First-principles data

| Crystal | Symmetry | Case | Functional | Result |
|---|---|---|---|---|
| Cl4OOsTl | C2/m, #12 | - | r²SCAN+rVV10 | energy above the convex hull 0.0 meV atom⁻¹; E_coh 3.71 eV atom⁻¹; ρ 5.96 g/cm³; formation energy with SOC -0.967 eV atom⁻¹ |
| GeO2 | Ama2, #40 | electrons | HSE06+SOC | 300 K Seebeck coefficient when doped to 1e+18 carriers per cubic centimeter -400 μV K⁻¹; 300 K Seebeck coefficient when doped to 1e+19 carriers per cubic centimeter -210 μV K⁻¹; 300 K Seebeck coefficient when doped to 1e+20 carriers per cubic centimeter -67 μV K⁻¹ |